At the DFT-PBE level, cubic MgCa₃Si₂ in Pn3̄m shows a unit cell volume (Z = 2) of 343.8 Å³.
According to DFT (r2SCAN), GeC2O6 in C222 has a volume of the conventional unit cell of 188.7 Å³ and a number of formula units Z of 2.
At the r²SCANh level, orthorhombic RuCrO₄ in Cmmm shows a unit cell volume (Z = 2) of 120.8 Å³.
According to DFT-PBEsol, orthorhombic Ni₂AgLiF₆ in Immm has a unit cell volume of 442.0 Å³, a number of atoms in the cell of 40 and a volume per atom of 11.05 Å³.
According to DFT (r2SCAN), Pb5Bi3Te10 in P-3m1 has a unit cell volume (Z = 1) of 640.3 Å³.
According to r²SCAN+D3(BJ), VSn4Se10 in P-3m1 has a unit-cell volume (Z = 1) of 377.0 Å³.
According to r²SCAN+U, monoclinic CrAlO₃ in P2₁/m has a volume of the conventional unit cell of 212.6 Å³, a number of formula units Z of 4 and a volume per atom of 10.63 Å³.
According to r²SCAN+U, CCTO (CCTO) has a volume of the conventional unit cell (Z = 2) of 405.2 Å³.
According to DFT-PBEsol, Sr4O3 in P-43m has a volume of the conventional unit cell of 179.7 Å³ and a number of formula units Z of 1.
At the WC level, trigonal Cs₃Cl₂I in P3̄m1 shows a unit cell volume (6 atoms) of 274.5 Å³.
At the HISS level, triclinic PbMg₂GePAs₃ in P1 shows a cell volume V (8 atoms) of 205.8 Å³.
According to r²SCAN+rVV10, orthorhombic CdAuCs₆ in Amm2 has a cell volume of 1229 Å³, a number of atoms in the cell of 16 and a volume per atom of 76.80 Å³.
According to DFT (r2SCAN), hexagonal Zr₂S in P6₃/mmc has a cell volume (6 atoms) of 122.6 Å³ and a volume per atom of 20.44 Å³.
At the PBE+U level, monoclinic Nb₃GdO₉ in C2/m shows a unit cell volume (52 atoms) of 633.9 Å³.
According to HISS, rhombohedral AlCo₂Fe₂ in R3̄m has a unit-cell volume (hexagonal axes, Z = 3) of 185.0 Å³.
At the WC level, cubic RhNbSi in F4̄3m shows a unit-cell volume of 201.1 Å³, a number of atoms in the cell of 12 and a volume per atom of 16.76 Å³.
At the r²SCAN+D4 level, orthorhombic boron nitride (BN) in Fmm2 shows a unit cell volume of 72.00 Å³ and a number of formula units Z of 4.
At the DFT (r2SCAN) level, trigonal AlCsAsH in P3m1 shows a volume of the conventional unit cell of 99.15 Å³ and a number of atoms in the cell of 4.
At the DFT (LDA) level, trigonal HgMg₅S₃Te₃ in P3m1 shows a unit cell volume of 332.2 Å³ and a number of formula units Z of 1.
At the PET-OMAD-S+D3(BJ) (machine-learned potential) level, hexagonal LiNaSe₂ in P6₃/mmc shows a unit cell volume of 161.5 Å³ and a number of formula units Z of 2.
According to DFT-PBE, orthorhombic ZnGeCS in Pmm2 has a volume of the unit cell of 64.73 Å³ and a number of atoms in the cell of 4.
According to hybrid DFT (HSE06), HgWO4 in C2/c has a unit-cell volume of 336.0 Å³, a number of formula units Z of 4 and a volume per atom of 14.00 Å³.
At the HSE06+D3(BJ) level, trigonal W₃NbSe₇Te in P3m1 shows a unit cell volume of 237.0 Å³ and a number of formula units Z of 1.
According to PET-OMat-S (machine-learned potential), cubic FeMnNbZr in F4̄3m has a unit cell volume (16 atoms) of 241.5 Å³ and a volume per atom of 15.09 Å³.
At the PET-OMat-S (machine-learned potential) level, B20 manganese monosilicide shows a cell volume (Z = 4) of 92.46 Å³.
According to DFT (LDA), tetragonal TiTaCN in P4/mmm has a volume of the conventional unit cell of 40.07 Å³, a number of formula units Z of 1 and a volume per atom of 10.02 Å³.
At the DFT (r2SCAN) level, Al2SeS in R3m shows a unit cell volume (hexagonal axes) of 292.3 Å³, a number of atoms in the cell of 12 and a volume per atom of 24.36 Å³.
According to PET-OMAD-S+D3(BJ) (machine-learned potential), cubic potassium hexachlorotellurate (K₂TeCl₆) in Fm3̄m has a volume of the unit cell (36 atoms) of 957.2 Å³.
According to hybrid DFT (HSE06), monoclinic Ir₂W in C2/m has a unit cell volume (Z = 4) of 173.9 Å³.
At the vdW-DF3-opt2 level, monoclinic manganese disulfide (MnS₂) in P2₁/m shows a unit cell volume of 98.76 Å³ and a number of atoms in the cell of 6.
At the DFT (r2SCAN) level, trigonal RhLiRbCsBr₆ in P3m1 shows a unit-cell volume (10 atoms) of 311.5 Å³.
According to DFT (r2SCAN), monoclinic ZnCuLa in C2/m has a unit cell volume of 249.4 Å³, a number of atoms in the cell of 12 and a volume per atom of 20.78 Å³.